r²SCAN gives tetragonal Ag1 Pd2 Pt1 S4 [P4₂/m] a unit cell volume of 294.7 Å³ and a number of atoms in the cell of 16.
PET-MAD (a learned potential that was trained on r2SCAN), at its own relaxed structure and not DFT's gives zincblende CuF a unit cell volume of 108.7 Å³ and a number of formula units Z of 4.
LDA predicts that cubic CsSnBr₃ [Pm-3m] has a unit cell volume of 183.6 Å³, a number of atoms in the cell of 5 and a volume per atom of 36.71 Å³.
r²SCAN predicts that tetragonal Dy1 Li2 O2 Pr1 Se2 [P4mm] has a unit cell volume (8 atoms) of 141.9 Å³ and a volume per atom of 17.74 Å³.
PBEsol gives tetragonal Pb1 S1 Se1 Sn1 [P4/mmm] a unit cell volume of 104.6 Å³ and a number of atoms in the cell of 4.
PET-OMAD-S (machine-learned potential) predicts that orthorhombic As1 Ba2 Bi1 Li2 [Ama2] has a unit cell volume (Z = 8) of 1409 Å³.
PET-OMAD-S (machine-learned potential) predicts that orthorhombic Al1 As3 B1 In1 [Pmn2₁] has a unit cell volume of 250.3 Å³ and a number of formula units Z of 2.
PET-MAD-S 1.6 (machine-learned potential) predicts that hexagonal P1 Sr1 [P-6m2] has a unit cell volume (Z = 2) of 114.1 Å³ and a volume per atom of 28.53 Å³.
PBE+D3(BJ) predicts that trigonal Ga1 In3 S2 Se2 [P3m1] has a unit cell volume of 211.9 Å³ and a number of atoms in the cell of 8.
LDA predicts that antiperovskite ZnCNi₃ has a unit cell volume (Z = 1) of 50.10 Å³.
PBEsol predicts that cubic F3 V1 [Pm-3m] has a unit cell volume (4 atoms) of 56.48 Å³ and a volume per atom of 14.12 Å³.
PET-MAD-S 1.6 (machine-learned potential) predicts that Pt2AgB [Cmmm] has a unit cell volume of 118.4 Å³ and a number of atoms in the cell of 8.
LDA gives Li2GeSe3 [Imm2] a unit cell volume of 268.0 Å³ and a number of atoms in the cell of 12.
PBEsol predicts that trigonal Hf2 N2 O1 [P-3m1] has a unit cell volume of 57.78 Å³ and a number of atoms in the cell of 5.
LDA gives InYAl2N4 [P-42m] a unit cell volume of 103.9 Å³ and a number of formula units Z of 1.
r²SCAN gives olivine-type Na₂ZnCl₄ a unit cell volume of 700.8 Å³ and a number of atoms in the cell of 28.
r2SCAN+D3(BJ) predicts that monoclinic Nb1 S1 Se3 Te2 Zr2 [Cm] has a unit cell volume (Z = 2) of 467.5 Å³.
MACE-MPA-0 (machine-learned potential) gives orthorhombic Al2 Hf1 O6 Pb1 [Imm2] a unit cell volume of 219.2 Å³, a number of formula units Z of 2 and a volume per atom of 10.96 Å³.
r2SCAN+rVV10 gives monoclinic Bi1 In1 Nb1 Te5 [P2₁/m] a unit cell volume (Z = 8) of 2079 Å³.
r²SCAN predicts that trigonal Ga1 Mg1 Mo1 Ta9 [P3c1] has a unit cell volume of 423.6 Å³ and a number of formula units Z of 2.
PET-MAD-S 1.6+D3(BJ) (machine-learned potential) gives trigonal Hg3 Pb1 S1 Se3 [P3m1] a unit cell volume of 244.2 Å³ and a number of atoms in the cell of 8.
r²SCAN predicts that Hf6FeAl2 [P-62m] has a unit cell volume of 175.3 Å³ and a number of atoms in the cell of 9.
AM05 gives orthorhombic Ir2 Mg4 Sc3 Y1 [Amm2] a unit cell volume (Z = 2) of 422.3 Å³ and a volume per atom of 21.12 Å³.
r2SCAN+rVV10 predicts that monoclinic Bi2 Ca1 [C2/m] has a unit cell volume of 383.0 Å³ and a number of atoms in the cell of 12.
r2SCAN+rVV10 predicts that DyRhBi [P-62m] has a unit cell volume (9 atoms) of 195.7 Å³.
r2SCAN+U gives monoclinic Cr1 Mn2 O4 [C2/c] a unit cell volume (28 atoms) of 307.2 Å³.
PBE+D3(BJ) predicts that trigonal Re1 S2 Se2 W1 [P3m1] has a unit cell volume of 110.0 Å³, a number of atoms in the cell of 6 and a volume per atom of 18.33 Å³.
r²SCAN predicts that Ca2YZn2 [P4/mbm] has a unit cell volume of 273.4 Å³, a number of atoms in the cell of 10 and a volume per atom of 27.34 Å³.
HSE12 predicts that orthorhombic Al1 Cu6 Ti5 [Immm] has a unit cell volume of 342.8 Å³ and a number of atoms in the cell of 24.
r²SCAN gives trigonal In1 Nb1 O6 Ti1 [P-31c] a unit cell volume (18 atoms) of 209.2 Å³.
PET-OMat-S+D3(BJ) (machine-learned potential) predicts that trigonal I1 P1 Zn2 [P3m1] has a unit cell volume of 100.6 Å³ and a number of formula units Z of 1.
r2SCAN+rVV10 gives tetragonal Au1 Br4 Nb1 O2 [P4₂/mmc] a unit cell volume of 546.9 Å³ and a number of formula units Z of 2.